DFT results

* LiIrSn4 [I4/mcm], holes: r2SCAN+SOC (remark: The undoped crystal's own electrons and holes change the coefficient by 10 μV/K or more up to 10²¹ per cm³ at 300 K, up to 10²¹ at 600 K and up to 10²¹ at 900 K, and the second set's often at heavier doping and lower temperature too. Those values, of which some even have their sign reversed, hang on the overlap, and on giving electrons and holes the same relaxation time. HSE06 gives these bands no gap) S (300 K, doping 1e+18 cm⁻³) -21 μV K⁻¹, S (300 K, doping 1e+19 cm⁻³) -20 μV K⁻¹, S (300 K, doping 1e+20 cm⁻³) -15 μV K⁻¹, S (300 K, doping 1e+21 cm⁻³) 25 μV K⁻¹
* HgCdS2 [P-4m2], electrons: r2SCAN+SOC (remark: The undoped crystal's own electrons and holes change the coefficient by 10 μV/K or more up to 10¹⁸ per cm³ at 900 K, and the second set's often at heavier doping and lower temperature too. Those values hang on the gap, and on giving electrons and holes the same relaxation time. r2SCAN usually makes a gap too narrow. HSE06 gives these bands a gap of 1.22 eV) S (300 K, doping 1e+18 cm⁻³) -189 μV K⁻¹, S (300 K, doping 1e+19 cm⁻³) -63 μV K⁻¹
* TaCu3Se2S2 [Cmm2], holes: HSE06+SOC S (300 K, doping 1e+18 cm⁻³) 460 μV K⁻¹, S (300 K, doping 1e+19 cm⁻³) 271 μV K⁻¹, S (300 K, doping 1e+20 cm⁻³) 143 μV K⁻¹, S (300 K, doping 1e+21 cm⁻³) 70 μV K⁻¹
* lanthanum titanium tantalum oxide LaTiTaO6 [C2], holes: r2SCAN+SOC S (300 K, doping 1e+18 cm⁻³) 693 μV K⁻¹, S (300 K, doping 1e+19 cm⁻³) 495 μV K⁻¹, S (300 K, doping 1e+20 cm⁻³) 302 μV K⁻¹, S (300 K, doping 1e+21 cm⁻³) 133 μV K⁻¹
* AuSbF6 [Fm-3m], electron transport: HSE06+SOC S (300 K, doping 1e+18 cm⁻³) -405 μV K⁻¹, S (300 K, doping 1e+19 cm⁻³) -214 μV K⁻¹, S (300 K, doping 1e+20 cm⁻³) -69 μV K⁻¹
* bismuth phosphide BiP5 [P2_1/m], holes: r2SCAN+SOC (remark: The undoped crystal's own electrons and holes change the coefficient by 10 μV/K or more up to 10²⁰ per cm³ at 300 K, up to 10²⁰ at 600 K and up to 10²⁰ at 900 K, and the second set's often at heavier doping and lower temperature too. Those values, of which some even have their sign reversed, hang on the overlap, and on giving electrons and holes the same relaxation time. r2SCAN can close a real gap. HSE06 gives these bands no gap) S (300 K, doping 1e+18 cm⁻³) -10 μV K⁻¹, S (300 K, doping 1e+19 cm⁻³) -9 μV K⁻¹, S (300 K, doping 1e+20 cm⁻³) 5 μV K⁻¹, S (300 K, doping 1e+21 cm⁻³) 19 μV K⁻¹
* RbScCr2O8 [C2/m], holes: HSE06+SOC S (300 K, doping 1e+18 cm⁻³) 678 μV K⁻¹, S (300 K, doping 1e+19 cm⁻³) 480 μV K⁻¹, S (300 K, doping 1e+20 cm⁻³) 283 μV K⁻¹, S (300 K, doping 1e+21 cm⁻³) 102 μV K⁻¹
* magnesium tin fluoride MgSnF6 [R-3], holes: r2SCAN+SOC (remark: The holes are so heavy that they may hop rather than move in bands, which the calculation assumes) S (300 K, doping 1e+18 cm⁻³) 859 μV K⁻¹, S (300 K, doping 1e+19 cm⁻³) 661 μV K⁻¹, S (300 K, doping 1e+20 cm⁻³) 462 μV K⁻¹, S (300 K, doping 1e+21 cm⁻³) 266 μV K⁻¹